{"compound": "GaZnTi", "system": "thin film exposing the (11-20) face, ~8 Å thick, outermost Ga replaced by In", "method": "DFT (PBEsol)", "mean distance to the nearest neighbour [Å]": 2.578, "height between the outermost atoms [Å]": 7.077, "distance from a replaced site to the nearest atom of the rest of the film [Å]": 2.659}
{"compound": "Magnéli phase W10O29", "method": "B3LYP", "magnetic moment [μB/atom]": 0.0}
{"compound": "C14H17BrN2", "space_group": "P2_1, #4", "method": "r2SCAN+rVV10 shifted to the HSE06 gap", "onset of direct absorption at 1 per μm [eV]": 4.96, "calculated onset above band gap [eV]": 0.21, "onset of direct absorption at 10 per μm [eV]": 5.20, "direct absorption at 589 nm [per μm]": 0.00, "efficiency of an ideal solar cell 0.5 μm thick by direct absorption [%]": 0.0}
{"compound": "ordered In0.5Al0.5N", "space_group": "Pmc2_1, #26", "system": "(010) slab", "method": "r2SCAN meta-GGA", "surface ionization energy [eV]": 5.2}
{"compound": "wurtzite-stannite Cu2CdGeS4", "space_group": "Pmn21", "system": "electrons", "method": "r2SCAN with spin–orbit coupling", "remark": "The undoped crystal's own electrons and holes change the coefficient by 10 μV/K or more up to 10¹⁸ per cm³ at 900 K, and the second set's often at heavier doping and lower temperature too. Those values hang on the gap, and on giving electrons and holes the same relaxation time. r2SCAN usually makes a gap too narrow. HSE06 gives these bands a gap of 1.67 eV", "Seebeck coefficient at 300 K (doping 1e+18 per cm³) [μV/K]": -259, "Seebeck coefficient at 300 K (doping 1e+19 per cm³) [μV/K]": -99, "Seebeck coefficient at 300 K (doping 1e+20 per cm³) [μV/K]": -29}
{"compound": "Sn2AuCuLa", "space_group": "I-4m2, #119", "system": "fixed LaCuAuGe2 cell", "method": "HSE06 hybrid DFT", "calculated band gap [eV]": 0.0}
{"compound": "P63mc BeO(0001)A on Pnma SnSe(100)", "method": "r2SCAN+rVV10 with HSE06 band edges", "valence offset (film less substrate) [eV]": -3.82, "conduction offset (film less substrate) [eV]": 4.80}
{"compound": "Bi5Sb7", "space_group": "Cm, #8", "system": "(010) slab, d_slab = 19.9 Å", "method": "BEEF-vdW", "remark": "doubtful: it includes the strain energy of another functional's geometry", "surface energy [J/m2]": 0.5}
{"compound": "MgZrRh", "space_group": "P4/nmm", "method": "r2SCAN meta-GGA", "permittivity at 633 nm (ε1)": 4.7, "permittivity at 633 nm (ε2)": 21}
{"compound": "Lu2GeO5", "space_group": "C2/c, #15", "method": "r2SCAN meta-GGA", "density [g/cm³]": 7.73, "energy above competing phases [meV/atom]": 19, "cohesive energy [eV/atom]": 6.48}
{"compound": "Na6OTe2", "space_group": "Fm-3m, #225", "method": "DFT (PBEsol)", "calculated band gap [eV]": 0.8}
{"compound": "Co2FeLa", "space_group": "R-3m, #166", "method": "r2SCAN meta-GGA", "width of hyperbolic range [eV]": 0.00, "mean interband ε2 from 800 to 2500 nm": 38}
{"compound": "MoCoB", "space_group": "Pnma", "system": "(210) surface, ending in B over Mo", "method": "r2SCAN meta-GGA", "surface energy [J/m2]": 3.3}
{"compound": "AlPoI", "space_group": "Pnma", "method": "G0W0 with spin-orbit coupling", "calculated band gap [eV]": 2.7}
{"compound": "Co4NiTa", "space_group": "F-43m, #216", "method": "DFT (PBEsol)", "density of states within about 0.2 eV of the Fermi level [states/eV per atom]": 1.716, "spin polarisation near the Fermi level [%]": -65.97, "shear modulus (Hill average) [GPa]": 100.7, "Young's modulus (Hill average) [GPa]": 265.2, "elastic constant C11 [GPa]": 373.1, "elastic constant C12 [GPa]": 176.1}
{"compound": "Pd4Nb3C3", "space_group": "P3, #143", "method": "r2SCAN meta-GGA", "remark": "the magnetic order is undecided", "largest atomic moment [μB]": 0.38, "magnetisation [T]": 0.07, "size of the spin polarisation at Fermi level [%]": 26, "lead of parallel spins over the best other order [meV per magnetic atom]": 0.0}